Calculated properties

## PtAl₄B (I4₁/amd)
DFT (r2SCAN) results
absorptive part ε2 of the interband dielectric function averaged from 800 to 2500 nm: 12

## EuAl2Si2 (P-3m1)
DFT (r2SCAN) results
absorptive part ε2 of the interband dielectric function averaged from 800 to 2500 nm: 10

## MgAgAu (Cmcm)
DFT (r2SCAN) results
absorptive part ε2 of the interband dielectric function averaged from 800 to 2500 nm: 42

## ScAsSe (I4/mmm)
DFT (r2SCAN) results
absorptive part ε2 of the interband dielectric function averaged from 800 to 2500 nm: 8.8

## TaNbInC (P-3m1)
DFT (r2SCAN) results
absorptive part ε2 of the interband dielectric function averaged from 800 to 2500 nm: 26

## TaNb₁₄Sb (P4/mmm)
DFT (r2SCAN) results
absorptive part ε2 of the interband dielectric function averaged from 800 to 2500 nm: 53

## LaAsO (P21/m)
DFT (r2SCAN) results
absorptive part ε2 of the interband dielectric function averaged from 800 to 2500 nm: 9.5

## Ta₂Pd₄Pt (C2/m)
DFT (r2SCAN) results
absorptive part ε2 of the interband dielectric function averaged from 800 to 2500 nm: 25

## ScHfRuAl (P4mm)
DFT (r2SCAN) results
absorptive part ε2 of the interband dielectric function averaged from 800 to 2500 nm: 27

## Ba2Al4Ge3Si (P-4m2)
DFT (r2SCAN) results
absorptive part ε2 of the interband dielectric function averaged from 800 to 2500 nm: 18

## PtCu₃Zn (C2/m)
DFT (r2SCAN) results
absorptive part ε2 of the interband dielectric function averaged from 800 to 2500 nm: 32

## Sc₃Ir₄Si₄ (Immm)
DFT (r2SCAN) results
absorptive part ε2 of the interband dielectric function averaged from 800 to 2500 nm: 27

## LaIr2Al10 (Cmcm)
DFT (r2SCAN) results
absorptive part ε2 of the interband dielectric function averaged from 800 to 2500 nm: 41

## La4Ni3Si (Pmm2)
DFT (r2SCAN) results
absorptive part ε2 of the interband dielectric function averaged from 800 to 2500 nm: 35

## CuTe₂Se₂ (C2/c)
r²SCAN+rVV10 results
absorptive part ε2 of the interband dielectric function averaged from 800 to 2500 nm: 22

## SrMgCuSn₂ (I4̄m2)
DFT (r2SCAN) results
absorptive part ε2 of the interband dielectric function averaged from 800 to 2500 nm: 13